We ran SevenNet-l3i5 (machine-learned potential) on LaPd2Ga [R-3m] and found that its unit-cell volume (hexagonal axes) is 252.7 Å³, its number of formula units Z is 3 and its volume per atom is 21.06 Å³.
We ran PET-OMAD-S (machine-learned potential) on In2Sc3N5 [R-3m] and found that its unit cell volume (hexagonal axes) is 351.2 Å³, its number of formula units Z is 3 and its volume per atom is 11.71 Å³.
We ran MACE-MPA-0 (machine-learned potential) on TaNbMo2 [Pmmm] and found that its unit cell volume is 67.20 Å³ and its number of atoms in the cell is 4.
We ran PET-OMat-S (machine-learned potential) on YScAl2N4 [Cmmm] and found that its cell volume is 178.7 Å³ and its number of atoms in the cell is 16.
We ran HSE06 on HfRhPt [Imm2] (remark: doubtful: it relaxed to a cell whose proportions differ from the given one's by over 8%) and found that its conventional cell volume is 100.1 Å³, its number of formula units Z is 2 and its volume per atom is 16.69 Å³.
When ZrRhAl5 [P4/mmm] is calculated with HSE06, the volume of the unit cell is 117.4 Å³, the number of atoms in the cell is 7 and the volume per atom is 16.77 Å³.
We ran PBEsol on Ba3Au2Zn2P4 [P-3m1] and found that its conventional cell volume is 260.8 Å³, its number of formula units Z is 1 and its volume per atom is 23.71 Å³.
When Fe3Pt2Ni5 [P4/mmm] is calculated with SevenNet-0 (machine-learned potential), the unit cell volume (10 atoms) is 121.4 Å³.
We ran PBEsol on Ca2PdZn2 [C2/m] and found that its unit cell volume is 212.2 Å³ and its number of atoms in the cell is 10.
When GeBiSbS4 [I-4m2] is calculated with PBE, the cell volume is 341.3 Å³, the number of formula units Z is 2 and the volume per atom is 24.38 Å³.
When Cs3KAu2As2 [Pm] is calculated with r2SCAN+rVV10, the volume of the unit cell is 272.5 Å³ and the number of formula units Z is 1.
When SrInS2Cl [C2/m] is calculated with PET-MAD-S 1.6 (machine-learned potential), the volume of the conventional unit cell (Z = 4) is 562.9 Å³.
We ran r2SCAN on K2MgSi2O6 [I-42m] and found that its volume of the conventional unit cell (Z = 4) is 871.6 Å³.
When Pb2ZrSnO6 [Cm] is calculated with PBEsol, the cell volume (20 atoms) is 282.5 Å³.
When RbAuSe [Cmcm] is calculated with HSEsol, the unit cell volume is 386.0 Å³ and the number of atoms in the cell is 12.
We ran HSE06 on Pb3SnS2Se2 [R-3m] and found that its volume of the unit cell (hexagonal axes, Z = 3) is 658.1 Å³.
We ran PET-OMat-S+D3(BJ) (machine-learned potential) on zinc telluride (ZnTe) [P63mc] and found that its unit cell volume (Z = 4) is 225.7 Å³.
We ran r2SCAN on Cu2HgSnSeS3 [Cm] and found that its cell volume V is 354.3 Å³, its number of atoms in the cell is 16 and its volume per atom is 22.15 Å³.
We ran SevenNet-0+D3(BJ) (machine-learned potential) on AlInGa2O6 [R3] and found that its conventional cell volume (hexagonal axes, 30 atoms) is 306.4 Å³.
When Hf2NbTe6 [P-31m] is calculated with vdW-DF-cx, the unit cell volume is 249.7 Å³, the number of formula units Z is 1 and the volume per atom is 27.74 Å³.
We ran ωB97X on Ba2SeF2 [I4/mmm] and found that its conventional cell volume (Z = 2) is 250.1 Å³.
When YHf2Rh3 [P4/mmm] is calculated with r2SCAN, the volume of the unit cell is 109.9 Å³, the number of formula units Z is 1 and the volume per atom is 18.31 Å³.
We ran r2SCAN on Rh3IrZn4 [P4/mmm] and found that its unit cell volume is 106.9 Å³ and its number of atoms in the cell is 8.
When CdPbTeO6 [P312] is calculated with r2SCAN, the unit-cell volume is 121.2 Å³, the number of atoms in the cell is 9 and the volume per atom is 13.47 Å³.
When InAlO3 [R32] is calculated with RPBE+D3, the conventional cell volume (hexagonal axes) is 327.3 Å³ and the number of formula units Z is 6.
We ran HISS on silver monochloride (AgCl) [P63/mmc] and found that its cell volume V is 86.89 Å³ and its number of atoms in the cell is 4.
When SrAuSnF7 [Cmme] is calculated with r2SCAN, the volume of the conventional unit cell (Z = 4) is 687.6 Å³.
We ran PBEsol on Hf2CoNi3Si4 [C222] and found that its cell volume V is 263.3 Å³ and its number of atoms in the cell is 20.
When tungsten(VI) oxytetrafluoride (WOF4) [P-1] is calculated with PBE+U (remark: it relaxed far from the starting structure), the volume of the conventional unit cell (Z = 4) is 482.9 Å³.
When SbGaCl6 [R-3] is calculated with PBEsol, the unit cell volume (hexagonal axes, Z = 3) is 576.5 Å³.
When SnSi2 [P-3m1] is calculated with PET-MAD-S 1.6 (machine-learned potential), the cell volume is 148.8 Å³ and the number of formula units Z is 2.
We ran r2SCAN on Au3AgZn4 [R-3m] and found that its volume of the conventional unit cell (hexagonal axes) is 374.0 Å³ and its number of formula units Z is 3.